Computed values

With RPA@PBEsol, we obtain for AlCu2Ti (P4/mmm) (P4/mmm configuration, 33% heteroatomic pairs) (remark: doubtful: it includes the strain energy of another functional's geometry) a relative energy vs. Fm-3m ordering of 114.0 meV atom⁻¹.

Calculations on MoTa2Ti (P4/mmm) with EAM (force field) yield a relative energy vs. Fm-3m ordering of -2.278 meV atom⁻¹.